compound & space group & functional & bulk modulus B [GPa] \\
\hline
SnIn$_2$CdAs$_4$ & I$\bar{4}$2m, #121 & r²SCAN & 56 \\
Co$_7$Ti$_4$Si$_6$ & Im$\bar{3}$m, #229 & r²SCAN & 207 \\
Ni$_2$N (dinickel nitride) & P4/mmm, #123 & r²SCAN & 248 \\
Ru$_2$ScGe & Fm$\bar{3}$m, #225 & r²SCAN & 200 \\